Calculated properties

At the r2SCAN+rVV10 level, NpPb2TlBr8 [#10] shows a unit cell volume (12 atoms) of 442.8 Å³ and a volume per atom of 36.90 Å³. According to r²SCAN, SnAl5Zr2 [#123] has a unit cell volume (Z = 1) of 146.6 Å³. According to r²SCAN, Mn2SeTe [#10] has a unit cell volume of 89.84 Å³ and a number of atoms in the cell of 4. According to GGA-PBEsol, TiBi2AlO6 [R-3] has a unit cell volume (hexagonal axes, Z = 3) of 343.0 Å³. At the GGA-PBEsol level, Ir2CuZn5 [I4/mmm] shows a unit cell volume (Z = 2) of 210.1 Å³. According to GGA-PBEsol, hexagonal nickel(II) telluride has a unit cell volume of 70.73 Å³, a number of atoms in the cell of 4 and a volume per atom of 17.68 Å³. At the SevenNet-0 (machine-learned potential) level, Pt2W3 [#194] shows a cell volume (10 atoms) of 183.2 Å³ and a volume per atom of 18.32 Å³. At the GGA-PBE level, LuYLa2O6 [#8] shows a unit cell volume (Z = 2) of 296.8 Å³. At the PET-MAD-S 1.6 (machine-learned potential) level, Sn4SSe2Te [P2/m] shows a volume of the unit cell of 224.5 Å³ and a number of formula units Z of 1. According to r²SCAN, pyrochlore lutetium titanate [#227] has a cell volume of 999.7 Å³ and a number of formula units Z of 8. At the HISS level, CaScCu2Pb2 [P-3m1] shows a cell volume (Z = 1) of 134.0 Å³. According to DFT-LDA, hexagonal diamond silicon [#194] has a conventional cell volume (4 atoms) of 78.22 Å³. At the rev-vdW-DF2 level, tantalum pentaiodide [#2] shows a conventional cell volume of 460.9 Å³, a number of formula units Z of 2 and a volume per atom of 38.41 Å³. At the PET-MAD-S 1.6+D3(BJ) (machine-learned potential) level, TeAs2 [#164] shows a cell volume V (9 atoms) of 228.8 Å³. At the r²SCAN level, G-phase Co16Hf6Ge7 shows a unit cell volume of 1520 Å³, a number of formula units Z of 4 and a volume per atom of 13.10 Å³. According to GGA-PBEsol, SnCaS2 [#227] has a unit cell volume (Z = 16) of 1506 Å³ and a volume per atom of 23.53 Å³. At the GGA-PBE level, Cu3CaO4 [#223] shows a unit cell volume of 176.2 Å³, a number of atoms in the cell of 16 and a volume per atom of 11.01 Å³. At the PET-OMAD-S (machine-learned potential) level, InAl3P2As2 [Cmm2] shows a volume of the conventional unit cell of 364.6 Å³ and a number of formula units Z of 2. According to r²SCAN, SnGeSi4 [#8] has a cell volume V (12 atoms) of 271.7 Å³ and a volume per atom of 22.64 Å³. At the vdW-DF3-opt2 level, Na3Rb2CsAs2 [#166] shows a cell volume V (hexagonal axes) of 886.5 Å³ and a number of atoms in the cell of 24. At the r²SCAN level, K3EuAs2O8 [#11] shows a conventional cell volume of 434.3 Å³ and a number of atoms in the cell of 28. At the GGA-PBEsol level, MnFe [P4/mmm] (remark: doubtful) shows a cell volume (Z = 1) of 20.18 Å³. According to LAK, cobalt fluoride [#136] has a volume of the conventional unit cell (6 atoms) of 71.10 Å³ and a volume per atom of 11.85 Å³. According to r²SCAN, Zn4HgSeTe4 [#8] has a cell volume V of 570.5 Å³ and a number of atoms in the cell of 20. According to r²SCAN, Pt5TiSb [#123] has a cell volume V (7 atoms) of 118.8 Å³. At the r²SCAN level, Ag6O12S [#216] shows a cell volume V of 959.1 Å³, a number of formula units Z of 4 and a volume per atom of 12.62 Å³. According to GGA-PBEsol, HfTa2Rh3Zn6 [Cmm2] has a cell volume (Z = 2) of 356.0 Å³ and a volume per atom of 14.83 Å³. At the RPBE level, CoIrRuW [#47] shows a cell volume of 55.45 Å³ and a number of formula units Z of 1. According to r²SCAN, RuMoV2 [#225] has a cell volume (16 atoms) of 221.0 Å³ and a volume per atom of 13.81 Å³. According to r2SCAN+U+rVV10, CsLiMnCl4 [P21/m] has a unit-cell volume (14 atoms) of 382.6 Å³ and a volume per atom of 27.33 Å³. According to GGA-PBE, LiSrCa3GaAs4 [Cm] has a unit cell volume (20 atoms) of 506.1 Å³. At the r2SCAN+U+rVV10 level, cesium chromium trichloride [#63] shows a cell volume V (Z = 4) of 546.8 Å³ and a volume per atom of 27.34 Å³.